First-principles data

Formula; Method; Elastic stiffness constant C11 [GPa]; Elastic stiffness constant C12 [GPa]; Elastic stiffness constant C44 [GPa]
L12 DyAl3; r2SCAN; 180; 36.8; 73.3